Calculated properties

We ran HSE06 + SOC on LaPdScSe3 (P2_1/m) and found that its undoped conductivity over relaxation time (300 K) is 0.025 ×10¹⁸ per Ω m s, its undoped conductivity over relaxation time (600 K) is 0.51 ×10¹⁸ per Ω m s and its undoped conductivity over relaxation time (900 K) is 1.7 ×10¹⁸ per Ω m s.
When Hf4InC2Se (P-6m2) is calculated with r²SCAN, the elastic constant (C11) is 306 GPa, the elastic constant (C12) is 72.7 GPa, the elastic constant (C13) is 78.6 GPa, the elastic constant (C33) is 289 GPa and the elastic constant (C44) is 108 GPa.
We ran r²SCAN on Ta3Nb3W2 (Pmmm) and found that its states at Fermi level with spin-orbit coupling is 1.10 per eV per atom and its cohesive energy with spin-orbit coupling is 7.13 eV/atom.
We ran r2SCAN+U on Li2SrCoO4 (I-42m) and found that its Curie temperature is 112 K, its mean field temperature is 145 K, its Curie Weiss temperature is 145 K, its magnon bandwidth is 29 meV, its spin wave stiffness is 61 meV Å² and its exchange stiffness is 1.3 pJ/m.
We ran r²SCAN on α-niobium hemicarbide (Pnma) (at T = 600 K) and found that its median free path (heat carriers) is 67 nm, its median speed (heat carriers) is 2.6 km/s and its median lifetime (heat carriers) is 25 ps.
When TiPdAu (I4mm) is calculated with HSEsol, the density of states within about 0.2 eV of the Fermi level is 0.329 states/eV per atom, the mean Fermi velocity is 5.311 10⁵ m/s, the shear modulus (Hill average) is 63.54 GPa, the Young's modulus (Hill average) is 172.1 GPa, the elastic constant C11 is 233.3 GPa and the elastic constant C12 is 201.1 GPa.
We ran r2SCAN+U on Fe2O2(TeO3) (P2_1/c) and found that its field gradient Vzz (Te) is -45.5 ×10²¹ V/m² and its field gradient's asymmetry (Te) is 0.26.
When Mn6ZnP4 (P-6m2) is calculated with r²SCAN, the plasma frequency is 1.44 eV, the rms Fermi velocity is 1.47 ×10⁵ m/s, the resistivity times mean free path is 37.6 ×10⁻¹⁶ Ω m², the lowest plasma frequency is 1.19 eV, the highest plasma frequency is 1.85 eV and the resistivity times mean free path along best axis is 24.0 ×10⁻¹⁶ Ω m².
When alpha-MoSi2 (I4/mmm) is calculated with HSE06 + SOC, the undoped Seebeck coefficient (a, 300 K) is 12 μV/K, the undoped Seebeck coefficient (a, 600 K) is 23 μV/K, the undoped Seebeck coefficient (a, 900 K) is 34 μV/K, the undoped Seebeck coefficient (c, 300 K) is -12 μV/K, the undoped Seebeck coefficient (c, 600 K) is -24 μV/K and the undoped Seebeck coefficient (c, 900 K) is -36 μV/K.
When YRh6Sb4 (P-6m2) is calculated with r²SCAN, the elastic constant (C11) is 233 GPa, the elastic constant (C12) is 139 GPa, the elastic constant (C13) is 134 GPa, the elastic constant (C33) is 230 GPa and the elastic constant (C44) is 52.3 GPa.
We ran r2SCAN+U on Cs3MnF7 (P4/mbm) and found that its vibrational free energy (50 K) is 41 meV/atom, its vibrational free energy (100 K) is 35 meV/atom, its vibrational free energy (200 K) is 13 meV/atom, its vibrational free energy (298 K) is -18 meV/atom, its vibrational free energy (600 K) is -154 meV/atom and its vibrational free energy (1000 K) is -393 meV/atom.
When Y2Zn6In (P-3m1) is calculated with r2SCAN+SOC (remark: doubtful: it includes the strain energy of another functional's geometry), the formation energy is -0.36 eV per atom.
We ran r²SCAN on the (211) surface plane of Th2Ga (I4/mcm) (outermost layer Ga, subsurface Th) and found that its work function is 3.45 eV.
We ran r2SCAN+rVV10 on HoAuSn(110)/RbTbS2(10-11) and found that its work of separation is 0.998 J/m², its shortest distance across is 2.66 Å and its interface dipole is 1.94 eV.
We ran r2SCAN+rVV10 on C34H24F6MnN4O8 (P-1) and found that its site moments (Mn) is 4.16 μB.
When the GaAs0.375Sb0.625–In0.125Al0.875As heterointerface grown on In0.1875Ga0.8125As(001) is calculated with HSE06 + SOC, the electron barrier from the first layer into the second is 0.0164 eV, the hole barrier from the first layer into the second is 1.18 eV, the theoretical first layer's gap is 0.725 eV and the theoretical second layer's gap is 1.92 eV.
We ran r2SCAN + SOC on CaInF5 (C2/c) and found that its valence spin splitting is 0.00 meV, its valence spin splitting coefficient α is 0.00 eV Å, its conduction spin splitting is 0.00 meV and its conduction spin splitting coefficient α is 0.00 eV Å.
We ran r²SCAN on EuRhAl4Si2 (P4/mmm) and found that its elastic constant (C11) is 166 GPa, its elastic constant (C12) is 60.0 GPa, its elastic constant (C13) is 70.3 GPa, its elastic constant (C33) is 159 GPa, its elastic constant (C44) is 66.6 GPa and its elastic constant (C66) is 52.7 GPa.
We ran r²SCAN on MnPd5 (P-62m) and found that its energy of the cheapest swap of two unlike atoms is 0.14 eV.
We ran HSE06 on Os6AlSi (P4/mmm) and found that its lowest optical phonon at the zone centre (negative if imaginary) is -117.8 cm⁻¹.
When the point defect Vac_Co (q = 0) (7-fold site) in V4Co5Sb5 (I-4) (28-site supercell) is calculated with r²SCAN, the net spin moment of the cell is 1 μB and the largest spin moment on one atom is 1.071 μB.
We ran PET-OMat-S (machine-learned potential) on Pt2AuSn4 (R-3m) ((0001) in-plane biaxial strain of +3%) and found that its energy relative to the unstrained cell is 16.10 meV/atom and its mean in-plane stress, positive in tension is 3.590 GPa.
We ran r²SCAN on crystalline HfZrN2 on amorphous Al2O3 with 4.5 O/nm² between them (remark: a learned potential made the glass; this method failed its lab check) and found that its effective work function is 4.190 eV.
When K2Au2P2Se6 (C2/m) is calculated with r2SCAN+rVV10 shifted to the HSE06 gap, the theoretical onset above band gap is 0.32 eV, the onset of direct absorption at 10 per μm is 2.85 eV, the direct absorption at 589 nm is 1.4 per μm and the efficiency of an ideal solar cell 0.5 μm thick by direct absorption is 16.4 %.
When CoPt3Si8 (Pm-3m) is calculated with MACE-MPA-0 (machine-learned potential), the formation energy is -0.42 eV per atom.
When the point defect Co_C in 4H-carborundum (Wyckoff site 2a, x = 0, y = 0, z = 0.19) is calculated with r2SCAN with HSE06 band edges, the emission width at 300 K (hole capture at charge 0) is 0.50 eV.
We ran r2SCAN+rVV10 on Ba2SeS (I4_1/amd) and found that its bulk over shear modulus is 1.74, its longitudinal sound speed is 4.06 km/s, its transverse sound speed is 2.32 km/s, its mean sound speed is 2.57 km/s, its Debye temperature is 236 K and its minimum lattice thermal conductivity is 0.46 W/(m K).
We ran HSE06 + SOC on holes in La2BiO5 (P2_1/c) and found that its Seebeck coefficient at 600 K (doping 1e+18 per cm³) is -3 μV/K, its Seebeck coefficient at 600 K (doping 1e+19 per cm³) is 15 μV/K, its Seebeck coefficient at 600 K (doping 1e+20 per cm³) is 125 μV/K and its Seebeck coefficient at 600 K (doping 1e+21 per cm³) is 54 μV/K.
When BaPtCu2 (R3m) is calculated with r²SCAN, the width of hyperbolic range is 0.00 eV and the mean interband ε2 from 800 to 2500 nm is 19.
We ran r2SCAN+U on VBrF2 (I4_1/amd) and found that its shear modulus is 34 GPa and its Young's modulus is 85 GPa.
We ran r2SCAN+rVV10 with HSE06 band edges on the point defect V_O in ditin trioxide (R-3) (in the growth environment that most promotes this defect) and found that its formation energy with Fermi level in mid gap is 1.49 eV.
When Ti4Mn3Ir (Pmmm) is calculated with r²SCAN, the reflectance (450 nm) is 52 %, the reflectance (550 nm) is 52 %, the reflectance (633 nm) is 54 % and the reflectance (650 nm) is 54 %.